Calculated properties

At the DFT (r2SCAN) level, the (010) face of Ga<sub>10</sub>Ba<sub>3</sub>GeO<sub>20</sub> (C2/m) (top layer 2 O, then 2 Ga, from the bulk band edges) shows a surface ionization energy of 7.50 eV. At the DFT (r2SCAN) level, the (110) face of PtTiO<sub>4</sub> (I4<sub>1</sub>md) (slab thickness = 13.8 Å) shows a surface ionization energy of 7.14 eV. According to DFT (r2SCAN), the (100) surface of HfNbO4 (I41md) (ending in O over HfNbO2, from the bulk band edges) has a surface ionization energy of 4.14 eV. According to hybrid DFT (HSE06), the (110) face of Sc<sub>2</sub>VO<sub>8</sub>As (I-4m2) (top layer 2 O, then ScAs, from the bulk band edges) has a surface ionization energy of 9.28 eV. According to hybrid DFT (HSE06), the (100) surface of Ag2HfTe3 (C2/m) (ending in Ag over Te, from the bulk band edges) has a surface ionization energy of 4.87 eV. According to r2SCAN+U, the (011) surface of Sc3WO7 (C2221) (ending in 3 O over 2 O, from the bulk band edges) has a surface ionization energy of 5.44 eV. According to optB86b-vdW, the (110) surface of CdGaNO (Pca21) (8.9 Å film) has a surface ionization energy of 5.56 eV. According to hybrid DFT (HSE06), the (001) surface of Al2SbP (I-42d) (ending in half a plane of Al over SbP, from the bulk band edges) has a surface ionization energy of 5.87 eV. At the DFT (r2SCAN) level, the (111) face of AgCa<sub>5</sub>O<sub>6</sub> (C2/m) (top layer Ca<sub>2</sub>O<sub>2</sub>, then CaAgO<sub>2</sub>, from the bulk band edges) shows a surface ionization energy of 3.66 eV. According to r2SCAN+rVV10, the (110) face of BiLa<sub>3</sub>Se<sub>6</sub> (Cmc2<sub>1</sub>) (top layer Se, then La, from the bulk band edges) has a surface ionization energy of 5.37 eV. According to DFT (r2SCAN), the (001) face of TaLuO<sub>4</sub> (I4<sub>1</sub>/a) (top layer 2 O, then LuTa, from the bulk band edges) has a surface ionization energy of 7.97 eV. At the r2SCAN+rVV10 level, the (110) face of ordered GaSb<sub>0.75</sub>As<sub>0.25</sub> (I-42m) (top layer Ga<sub>2</sub>SbAs, then Ga, from the bulk band edges) shows a surface ionization energy of 4.72 eV. At the DFT (r2SCAN) level, the (110) face of BGO (Bi<sub>4</sub>Ge<sub>3</sub>O<sub>12</sub>) shows a surface ionization energy of 6.61 eV. According to r2SCAN+rVV10, the (111) surface of orthorhombic GeS2 (Fdd2) (ending in S over S and 2 S, from the bulk band edges) has a surface ionization energy of 6.47 eV. According to DFT (r2SCAN), the (010) face of Ir<sub>3</sub>Si<sub>5</sub> (P2<sub>1</sub>/c) (top layer Si, then half a layer of Ir<sub>2</sub>Si<sub>2</sub> and 2 Ir, from the bulk band edges) has a surface ionization energy of 5.11 eV. At the DFT-PBEsol level, the (100) face of Cu<sub>2</sub>BeBr<sub>4</sub> (I-42m) (slab thickness = 8.4 Å) shows a surface ionization energy of 5.69 eV. According to HSE06+D3(BJ), a free-standing 2D crystal of Ta<sub>3</sub>TeI<sub>7</sub> (P6<sub>3</sub>mc) (1L nanosheet) (remark: doubtful) has a surface ionization energy of 5.68 eV. At the r2SCAN+D3(BJ) level, a free-standing 2D crystal of ordered In<sub>0.5</sub>Ga<sub>0.5</sub>Se (C2/m) (2 monolayers) shows a surface ionization energy of 5.82 eV. According to hybrid DFT (HSE06), the (001) surface of ScAsO4 (Cmcm) (ending in half a plane of Sc over O, from the bulk band edges) has a surface ionization energy of 6.88 eV. At the r2SCAN+rVV10 level, the (130) face of Ca<sub>3</sub>As<sub>4</sub> (Fdd2) (top layer 2 As, then 3 Ca, from the bulk band edges) shows a surface ionization energy of 4.20 eV. At the hybrid DFT (HSE06) level, the (10-1) face of ZnCd<sub>5</sub>O<sub>6</sub> (C2/m) (top layer O, then Cd<sub>5</sub>ZnO<sub>4</sub>, from the bulk band edges) shows a surface ionization energy of 5.44 eV. According to hybrid DFT (HSE06), the (100) face of spinel Cr<sub>2</sub>MgO<sub>4</sub> (top layer half a layer of Cr, then 2 O, from the bulk band edges) has a surface ionization energy of 7.79 eV. According to hybrid DFT (HSE06), the (100) surface of Bi2CoO3(SO4) (Pbcm) (ending in half a plane of O over S, half a plane of O and 2 O, from the bulk band edges) has a surface ionization energy of 7.96 eV. According to hybrid DFT (HSE06), the (112) face of MnSrF<sub>4</sub> (I4<sub>1</sub>/a) (top layer F, then 2 F, from the bulk band edges) has a surface ionization energy of 7.08 eV.